Simulation summary

We ran r²SCAN+U+rVV10 on tungsten chloride (WCl4) (space group P-1, triclinic) (600 K) and found that its isochoric heat capacity is 1.65 MJ/(m³ K).
We ran r2SCAN meta-GGA on SrSeO4 (space group Cmcm, orthorhombic) (300 K) and found that its isochoric heat capacity is 1.97 MJ/(m³ K).
We ran r²SCAN+rVV10 on 1T-TiS2 (space group P-3m1) (at 300 K) and found that its isochoric heat capacity is 1.91 MJ/(m³ K).